Calculated properties

With r2SCAN+rVV10, we obtain for Pb2Y7Bi6CdTe24 (R3m) a volume of the conventional unit cell (hexagonal axes) of 4148 Å³ and a number of atoms in the cell of 120. Calculations on HoRh₂Ge₂ (No. 139) with r²SCAN yield a volume of the conventional unit cell of 172.2 Å³ and a number of formula units Z of 2. Calculations on MoW<sub>2</sub>Nb (Imm2) with PBE yield a volume of the conventional unit cell of 131.4 Å³, a number of formula units Z of 2 and a volume per atom of 16.43 Å³. Calculations on Zn<sub>5</sub>La<sub>2</sub>Ge<sub>3</sub> (Ibam) with r²SCAN yield a volume of the conventional unit cell of 777.2 Å³ and a number of atoms in the cell of 40. With r²SCAN, we obtain for LiNiAs (P63/mmc) a volume of the conventional unit cell of 77.22 Å³, a number of atoms in the cell of 6 and a volume per atom of 12.87 Å³. Calculations on CdMg<sub>5</sub>O<sub>6</sub> (C2/m) with r²SCAN yield a volume of the conventional unit cell (Z = 2) of 240.0 Å³. With r2SCAN+rVV10, we obtain for BaMgSb2 (I4/mmm) a volume of the conventional unit cell of 512.5 Å³ and a number of atoms in the cell of 16. With EAM (force field), we obtain for NiFe (R-3m) a volume of the conventional unit cell (hexagonal axes, Z = 3) of 67.43 Å³ and a volume per atom of 11.24 Å³. Calculations on CoNi6Zn (Fm-3m) with PBEsol yield a volume of the conventional unit cell of 339.5 Å³ and a number of atoms in the cell of 32. With PBE, we obtain for GeTiO3 (Pm-3m) a volume of the conventional unit cell (Z = 1) of 58.31 Å³ and a volume per atom of 11.66 Å³. With PET-MAD-S 1.6 (machine-learned potential), we obtain for InYZnGeN<sub>4</sub> (C2) a volume of the conventional unit cell of 224.0 Å³ and a number of formula units Z of 2. Calculations on SnGe<sub>2</sub>SiO<sub>8</sub> (C2) with MACE-MPA-0 (machine-learned potential) yield a volume of the conventional unit cell of 406.0 Å³, a number of atoms in the cell of 24 and a volume per atom of 16.92 Å³.